FeOsBaO6 [P-31m] by mBEEF (remark: another spin order may be lower) -> total spin moment 2.73 μB per formula unit
In2Rh3Hf2 [R3m] by DFT-r2SCAN -> total spin moment 0.00 μB per formula unit